Calculated properties

Compound & Space group & Theory & Result \\
\hline
La2Pt4B & P21/m & r²SCAN & unscreened plasma frequency 3.42 eV; Fermi-surface rms average of v_F 5.20 ×10⁵ m/s; ρ_0λ product 23.5 ×10⁻¹⁶ Ω m²; plasma frequency along the direction where it is lowest 1.81 eV; ħω_p (max) 3.99 eV; ρλ product along the best axis 16.7 ×10⁻¹⁶ Ω m² \\
Y3Sb5O12 & I-43m & HSE06 & theoretical energy band gap 4.3 eV \\
Tl2Ni2TeO6 & C2/m & r2SCAN+U & theoretical energy band gap 1.5 eV \\
ordered Mg0.75Zn0.25S0.25Te0.75 & R3m & r²SCAN & cell parameter a 8.771 Å; c-axis lattice parameter 10.62 Å; ρ_calc 3.895 g cm⁻³; average nearest-neighbor distance ⟨d_NN⟩ 2.545 Å \\
Fr2EuBr4 & I4/mmm & r2SCAN+rVV10 & average QTAIM charge of Fr 0.87 e; average QTAIM charge of Eu 1.51 e; average QTAIM charge of Br -0.81 e \\
V6ReOs & P4/mmm & r²SCAN & unscreened plasma frequency 6.25 eV; Fermi-surface rms average of v_F 5.77 ×10⁵ m/s; ρ_0λ product 7.84 ×10⁻¹⁶ Ω m²; plasma frequency along the direction where it is lowest 6.16 eV; ħω_p (max) 6.44 eV; ρλ product along the best axis 7.61 ×10⁻¹⁶ Ω m² \\
Y4GaN3(20-23) slab & P63/mmc & r²SCAN & surface energy σ 1.5 J m-2 \\
TiWFe4 & F-43m & r²SCAN & interband imaginary permittivity ε″ at 0.5 eV 50; interband imaginary permittivity ε″ at 0.75 eV 58; interband imaginary permittivity ε″ at 1 eV 56; interband imaginary permittivity ε″ at 1.25 eV 41; interband imaginary permittivity ε″ at 1.5 eV 31; interband imaginary permittivity ε″ at 2 eV 33 \\
vertical HfNBr/CdPSe3 heterostructure of monolayers & - & HSE06 with r2SCAN's spin-orbit shift & theoretical E_g(bottom layer) 2.37 eV; theoretical E_g(top layer) 2.97 eV \\
F-43m GaSb(100) on Fm-3m LaP(100) & - & r2SCAN+rVV10 with HSE06 band edges & valence band lineup (film measured from the substrate) 0.587 eV; conduction band lineup (film measured from the substrate) 1.13 eV \\
Heusler HfNi2Al & Fm-3m & PBEsol+DMFT & long-time d-shell moment in the paramagnet (maximum over sites) 0.088 μ_B; largest equal-time local magnetic moment of any d shell 1.014 μ_B; quasiparticle mass enhancement 1/Z 1.230 \\
Ni2Pt3Zn4 & C2/m & r²SCAN & C11 250 GPa; C12 172 GPa; C13 138 GPa; C22 233 GPa; C23 157 GPa; C33 256 GPa \\